Crystal	Symmetry	Case	Theory	Result
C20O2I2F8	P21/c	-	r2SCAN+rVV10	mean C Bader volume 8.6 Å^3; mean O Bader volume 16.8 Å^3; mean I Bader volume 39.9 Å^3; mean F Bader volume 14.9 Å^3
CuNi2SbO6	R3	-	r2SCAN+U	spacing between the uppermost valence band and the next one of like spin 0.00 eV
Pt6AgB3	Cm	-	r2SCAN meta-GGA	L* value 79; a* (CIELAB colour) 1; CIELAB yellow-blue coordinate b* 2; chroma in the CIE L*a*b* colour space 3
CsPdCl3	Ibam	electrons	r2SCAN with spin–orbit coupling	maximum S²σ/τ at room temperature 9.9 ×10¹⁰ W/(m K² s)